DFT results

1. Ta2V3Cr (R-3m, No. 166): r²SCAN unscreened Drude plasma energy 3.28 eV, unscreened plasma energy (minimum over polarisation directions) 3.17 eV, lowest volume plasmon energy Ep 21.17 eV, solar-weighted absorptance of an optically thick sample 39 %, VLT (10 nm film) 11 %, hyperbolic bandwidth 0.00 eV
2. kyawthuite (BiSbO4) (C2/c): HSE theoretical band gap 3.7 eV
3. Ba3B6O11(OH)2 (Pc, No. 7): r²SCAN heat of formation -2.7 eV atom⁻¹
4. cubic CsPbBr3(110)/hexagonal Ba4Ta2O9(10-10): r²SCAN+rVV10 with HSE06 band edges valence band offset of the film with respect to the substrate 1.11 eV, conduction band offset of the film with respect to the substrate -3.47 eV
5. Y3Ag2In3 (P-62m): r²SCAN 450 nm reflectance 43 %, 550 nm reflectance 48 %, 633 nm reflectance 60 %, 650 nm reflectance 62 %
6. BiPS4 (Ibca), (101) surface, ending in BiS4 over S: r²SCAN+rVV10 surface energy 0.2 J/m^2
7. BaF2(110)/Au(001) interface: r²SCAN+rVV10 (remark: this method failed a lab check: a work of adhesion's change between two substrates) interfacial work of separation 0.380 J/m^2, effective work of adhesion min(W_sep, 2γ_metal) 0.385 J/m^2, equilibrium contact angle 136 deg
8. SnP2S6 (R3, No. 146), carriers: electrons: HSE smallest HSE06 direct gap between the first and second conduction bands near the band edge (up to 5 eV) 1.49 eV
9. Ti2Cu3Ga (P2/m): r²SCAN magnetic moment per atom 0.4 μB/atom
10. BaAl2O4 (Ama2, No. 40): r²SCAN stiffness coefficient c44 31.2 GPa, stiffness coefficient c55 42.8 GPa, stiffness coefficient c66 52.0 GPa
11. C2/c Y2GeO5(10-1) on P63/mmc MoTe2(0001): r²SCAN+rVV10 with HSE06 band edges valence band offset of the film with respect to the substrate -2.77 eV, conduction band offset of the film with respect to the substrate 1.88 eV
12. ZnCrTeO6 (P-31c, No. 163): r²SCAN B0 145 GPa
13. α-MnMoO4-type CrVO4: r²SCAN+U splitting between the top valence band and the next same-spin band 0.00 eV
14. (1 0 0) Pb3Sn2SeTe4 surface (I4/mmm, No. 139), t_film = 8.9 Å: HISS theoretical minimum vertical band gap 1.024 eV
15. Ca3Sb2Te2S4 (R-3m, No. 166): r²SCAN+rVV10 antimony 5s occupation number per atom 1.9, occupied Sb 5s band center relative to the valence band maximum -8.50 eV, antimony 5p occupation number per atom 2.6, tellurium 5s occupation number per atom 1.9, occupied Te 5s band center relative to the valence band maximum -11.03 eV, tellurium 5p occupation number per atom 4.2
16. BaSn3O4 (P-62c, No. 190): r²SCAN (remark: signs depend on the cell's orientation) electronic contribution to the Pockels coefficient r11 0.21 pm/V
17. BaMgAg3 (P63/mmc): r²SCAN density ρ 6.25 g/cm3
18. CsMo3Se3 (P63/m, No. 176): r²SCAN+rVV10 dω/dP of the highest-frequency phonon 2.2 cm-1/GPa, Grüneisen parameter of the highest-frequency mode 0.22, γ_min for phonon modes with ω ≥ 50 cm-1 0.12, bulk modulus 29 GPa
19. Li4GeS4 (Pnma, No. 62): r²SCAN+SOC energy separation of the spin-split valence bands 0.00 meV, valence-band spin-splitting constant 0.00 eV Å, conduction band spin-splitting energy 0.00 meV, spin-splitting parameter α of the conduction band 0.00 eV Å
20. Sc2ZrFeCu2Al3 (Amm2, No. 38): r²SCAN scandium 3d occupation number per atom 1.8, centre of gravity of the occupied Sc 3d states with respect to the Fermi energy -1.70 eV, zirconium 4d occupation number per atom 3.2, centre of gravity of the occupied Zr 4d states with respect to the Fermi energy -1.72 eV, iron 3d occupation number per atom 6.8, centre of gravity of the occupied Fe 3d states with respect to the Fermi energy -2.15 eV
21. SrPdGeN (P4/nmm): r²SCAN unscreened Drude plasma energy 3.38 eV, unscreened plasma energy (minimum over polarisation directions) 2.52 eV, lowest volume plasmon energy Ep 10.54 eV, solar-weighted absorptance of an optically thick sample 62 %, VLT (10 nm film) 51 %, hyperbolic bandwidth 0.00 eV
22. Sc2WO6 (P321): r²SCAN shifted to the HSE06 gap threshold energy for direct absorption of 1 per micrometer 4.67 eV, theoretical optical absorption onset relative to Eg 0.12 eV, threshold energy for direct absorption of 10 per micrometer 4.83 eV, direct contribution to the absorption coefficient at 589 nm 0.00 per μm, maximum theoretical PV efficiency for a 0.5-micrometer-thick absorber (direct absorption only) 0.0 %
23. BaTiSe3 (C2221, No. 20): r²SCAN+rVV10 heat of formation -1.8 eV atom⁻¹
24. Sc3Ni2RuGa3 (P-62m, No. 189): r²SCAN CIELAB lightness 74, CIELAB a* -2, b* -5, C* (CIELAB color) 5